Calculations on calcium aluminum antimonide (Ca3AlSb3) (Pnma, orthorhombic) with Boltzmann equation in r2SCAN yield a coherence fraction κC/(κP + κC) at room temperature from r2SCAN BTE calculations of 9.21 %, a r2SCAN Boltzmann-transport lattice thermal conductivity anisotropy (highest/lowest direction) at room temperature of 2.49, a worst-direction phonon thermal conductivity kph at room temperature (Boltzmann transport, r2SCAN) of 1.02 W/(m K), an average phonon linewidth-to-frequency ratio at room temperature from the Boltzmann transport equation with r2SCAN of 1.70 % and an average lattice thermal conductivity at room temperature (r2SCAN) of 1.7 W/(m K). Calculations on CrGeNbO6 (P42nm) with r2SCAN+U yield an effective mass of holes in the a–b plane of 2.3 m0.